Simulation summary

When Fe4Co3Pt2 [Imm2, No. 44] is calculated with GGA-PBEsol (remark: another spin order may be lower), the total magnetic moment is 16.44 μB per formula unit.
We ran r2SCAN meta-GGA on HfPSe [Pnma, No. 62] and found that its total magnetic moment is 0.00 μB per formula unit.
We ran r2SCANh on Cr2S2ClI [Pmm2, No. 25] and found that its total magnetic moment is 6.0 μB per formula unit.
We ran r2SCAN meta-GGA on BaZrTiTaN4 [R3m, No. 160] and found that its total magnetic moment is 0.00 μB per formula unit.
We ran GGA-PBEsol on RuCoSi2 [P21, No. 4] (remark: other calculations of this phase find no net moment) and found that its total magnetic moment is 0.71 μB per formula unit.
When Li3TiS3I [Pm, No. 6] is calculated with r2SCAN+rVV10, the total magnetic moment is 0.00 μB per formula unit.
When Re(NH3)2O(OH)2 [P1, No. 1] is calculated with r2SCAN+rVV10 (remark: the magnetic order is undecided), the total magnetic moment is 0.00 μB per formula unit.
When Mn3HF5 [Pmn21, No. 31] is calculated with r2SCAN+U (remark: the magnetic order is undecided), the total magnetic moment is 0.00 μB per formula unit.
When Bi2GeTe4 [R-3m, No. 166] is calculated with r2SCAN+D4, the total magnetic moment is 0.00 μB per formula unit.
When Ba6AuP [P-31c, No. 163] is calculated with r2SCAN meta-GGA, the total magnetic moment is 0.09 μB per formula unit.
When Os2CrFeSb6As2 [Cm, No. 8] is calculated with GGA-PBEsol (remark: another spin order may be lower), the total magnetic moment is 1.93 μB per formula unit.
We ran r2SCAN+rVV10 on Sc3TiRh4AsTe3 [I222] and found that its total magnetic moment is 0.00 μB per formula unit.
We ran GGA-PBE on Fe2CrO6 [I212121, No. 24] and found that its total magnetic moment is 0.00 μB per formula unit.
When Fe2Ni7 [P-31m, No. 162] is calculated with BEEF-vdW, the total magnetic moment is 9.68 μB per formula unit.
We ran r2SCAN meta-GGA on orthorhombic Ca2Si and found that its total magnetic moment is 0.00 μB per formula unit.
We ran r2SCAN meta-GGA on Hg3In2 [I-43d, No. 220] and found that its total magnetic moment is 0.00 μB per formula unit.
When FeNi3Ge4 [Pm, No. 6] is calculated with r2SCAN meta-GGA, the total magnetic moment is 0.00 μB per formula unit.
When LiAlCr2N4 [Pnnm, No. 58] is calculated with r2SCAN meta-GGA, the total magnetic moment is 0.00 μB per formula unit.
When wurtzite BP [P63mc] is calculated with r2SCAN meta-GGA, the total magnetic moment is 0.00 μB per formula unit.
We ran r2SCAN meta-GGA on UPdGe [Pnma, No. 62] and found that its total magnetic moment is 0.00 μB per formula unit.
When Rh2AlSi [P4/mmm, No. 123] is calculated with r2SCAN meta-GGA, the total magnetic moment is 0.00 μB per formula unit.
We ran revPBE on L12 Ni3Pt [Pm-3m, No. 221] and found that its total magnetic moment is 2.58 μB per formula unit.
When Ba3Ge2Si2Te [P21/m, No. 11] is calculated with r2SCAN+rVV10, the total magnetic moment is 0.00 μB per formula unit.
When La3Ni2In3 [C2/m, No. 12] is calculated with r2SCAN meta-GGA, the total magnetic moment is 0.00 μB per formula unit.